First-principles data

r²SCAN+U run on Cu2Mg3O5 (space group C2, No. 5) finished: calculated least direct gap = 1.83 eV
HSE run on LiCeZrS4 (space group Imma, No. 74) finished: calculated least direct gap = 1.75 eV